DFT results

crystal, symmetry, theory, lowest of the three principal unscreened plasma energies [eV], lowest plasmon energy [eV], plasmonic FOM (−Re ε/Im ε) at 633 nm, opaque-surface solar absorptance α_sol [%], daylight transmission at 10 nm thickness [%], spectral width of the indefinite-permittivity range [eV]
YZr3, Pmmn, DFT-r2SCAN, 2.64, 9.28, 0.08, 39, 18, 0.00